Crystal; Space group; Case; Theory; Remark; Result; experiment
BiSb7Te12; C2/m; Pb on Bi's site; r2SCAN+rVV10 with HSE06 band edges; -; "acceptor ionization energy (−/0) 0.00 eV; (−/0) thermodynamic transition level below the conduction band edge 0.48 eV"; -
cesium tantalum sulfide (Cs3Ta2S11); P2_1/c, #14; -; r2SCAN+rVV10; -; "mean Bader basin volume V_Bader of Cs 37.9 Å^3; mean Bader basin volume V_Bader of Ta 12.2 Å^3; mean Bader basin volume V_Bader of S 29.2 Å^3"; -
potassium copper iron chloride (KCuFeCl5); C2/c, #15; -; r2SCAN+U+rVV10; -; paramagnetic Curie–Weiss temperature 77 K; -
Si; Ia-3, #206; -; PBEsol; doubtful: two programs disagree under PBEsol; isotropically averaged linear thermal expansion coefficient (TEC) at 300 K 0.056 ×10⁻⁶ K⁻¹; Si (phase not stated): linear thermal expansion coefficient = 2.6 10⁻⁶/K (silicon die, TMA)
indium aluminum nitride (InAl3N4); Pm, #6; +2% isotropic strain within the (001) plane; r²SCAN; -; "strain energy per atom 10.32 meV per atom; ⟨σ_∥⟩ (tension positive) 7.091 GPa"; -
Hf-Ni-Ga compound Hf2NiGa3; R-3m, #166; -; PET-OMat-S (machine-learned potential); without LO-TO splitting; highest phonon wavenumber at q = 0 (without LO–TO splitting) 298 cm⁻¹; -
schafarzikite-type MgSb2O4; -; -; r²SCAN; -; "shear modulus μ 24.3 GPa; modulus of elasticity in tension 64.0 GPa; Poisson's ratio 0.31; theoretical density 5.11 g/cm3; bulk modulus −V(∂P/∂V) 56.4 GPa; universal elastic anisotropy (A_U) 4.4"; density = 5.09 g/cm³
SnCdAsP; R3m, #160; -; r2SCAN+rVV10; may be too low, without LO-TO splitting; maximum phonon wavenumber 346 cm⁻¹; -
C4H20FO4P; I4_1/a, #88; -; HSE06; -; calculated VBM–CBM gap 8.0 eV; -
Pt2GaSe3; P-3m1; -; HSE06; -; calculated VBM–CBM gap 0.0 eV; -
zirconium rhodium germanide (Zr2Rh3Ge); P6_3/mmc, #194; -; r²SCAN; -; "4d-projected electron count per Zr site in the occupied bands 2.9; E_F-referenced center of mass of the occupied Zr 4d partial DOS -2.57 eV; 4d-projected electron count per Rh site in the occupied bands 8.3; E_F-referenced center of mass of the occupied Rh 4d partial DOS -3.04 eV; 4s-projected electron count per Ge site in the occupied bands 1.3; E_F-referenced center of mass of the occupied Ge 4s partial DOS -9.74 eV"; -
FePO4; Cmcm, #63; XPS O 1s signal, reference: IrO2, in space group 136; r²SCAN; -; "binding energy E_B (E_VBM = 0) 529.14 eV; core-level shift (CLS) -0.86 eV; core-level shift excluding final-state screening -2.85 eV; screening correction to the initial-state core-level shift 1.99 eV"; -
Sc-Ti-Pd compound Sc3TiPd4; P4/mmm, #123; (110) surface plane; r²SCAN; -; γ_surf 1.3 J/m2; -
barium molybdenum oxide (BaMo6O10); Pnma, #62; -; r2SCAN+U; -; "effective valence band density of states (300 K) 5.4e+20 per cm³; spacing between the uppermost valence band and the next one of like spin 0.00 eV; splitting between the highest spin-up and highest spin-down valence states 0.04 eV"; -
Pd-Cu-Ag compound Pd6Cu3Ag2; R-3m, #166; -; r²SCAN; -; "NN Pd–Cu separation 2.61 Å; shortest Ag–Ag distance 2.76 Å; shortest Pd–Pd distance 2.76 Å"; -
actinium bromide (AcBr3); P6_3/m, #176; -; r2SCAN+rVV10; -; calculated VBM–CBM gap 4.5 eV; -
BaSn4(PO4)6; R-3; -; r²SCAN; -; "average on-site force constant of Ba 113 N/m; average on-site force constant of Sn 454 N/m; average on-site force constant of P 1025 N/m; average on-site force constant of O 363 N/m"; -
Heusler Au2ZrIn; Fm-3m; -; r²SCAN; -; N(E_F) 0.31 per eV per atom; -
La-Rh-Sn compound La3RhSn; Pnma, #62; -; r²SCAN; -; volume per atom 33 A^3/atom; -
CoBiSbO6; P4_2nm, #102; temp. 300 K; r2SCAN+U; -; "lattice thermal conductivity along the a axis 14 W/m·K; lattice thermal conductivity along the b axis 14 W/m·K; lattice thermal conductivity along the c axis 15 W/m·K"; -
strontium titanium nitride (SrTiN2); P4/nmm, #129; -; perturbation theory (r2SCAN); -; electronic contribution to the dielectric constant as entered in AMSET 7.3; -
iron manganese silicide (Fe2MnSi); Fm-3m, #225; (110) surface plane, outermost layer Fe2MnSi, subsurface Fe2MnSi; r²SCAN; -; γ_surf 2.3 J/m2; -
CsBO2; R-3c, #167; -; r²SCAN; -; "magnitude of C_Q(B) 2.39 MHz; highest nuclear quadrupole resonance frequency of boron 1.31 MHz"; -
FrSeH; I4/m, #87; -; r2SCAN+rVV10; -; electron band mass 0.26 mₑ; -
alpha-Sn2Co3; -; -; r²SCAN; -; "shortest Co–Co distance 2.46 Å; NN Co–Sn separation 2.56 Å"; -
glassy 75SnO2·16.2In2O3·8.8Ga2O3; -; -; r2SCAN+rVV10; a learned potential made the glass; mass per unit volume 6.56 g/cm3; -
zinc cobalt iron oxide (Zn3Co2Fe12O24); Imm2, #44; -; r2SCAN+U; -; "V_zz(Co) -16.1 ×10²¹ V/m²; cobalt electric field gradient (EFG) asymmetry parameter 0.00; magnitude of C_Q(Co) 163 MHz; highest nuclear quadrupole resonance frequency of cobalt 35.0 MHz"; -
manganese silicide (Mn3Si); I4/mmm, #139; -; r²SCAN; -; "shear modulus μ 101 GPa; modulus of elasticity in tension 247 GPa"; -
barium mercury sulfide (BaHgS2); Pmc2_1, #26; -; r2SCAN + SOC; -; intrinsic carrier concentration at 900 K 1.4e+16 per cm³; -
Mn2RhPt5; Pbam; -; r²SCAN; -; formation energy from the elements -0.5 eV/atom; -
tetragonal CdSnP2(100) covered by tetragonal AlInAs2(001) [zincblende (100)], fit 3; -; -; r2SCAN+rVV10; -; d_min across the interface 2.34 Å; -
Ti4SiN2; Cmcm, #63; neutral Ti on the Si site (Ti_{Si}), cell size N_atoms = 42; HSE06; -; density of states within about 0.4 eV of the Fermi energy 0.403 states/eV per atom; -